{"compound": "RhNi4", "space_group": "I4/m", "system": "(110) surface, 7.9 Å film", "method": "PBEsol+DMFT", "Sommerfeld coefficient [mJ/(mol K²)]": 60.90}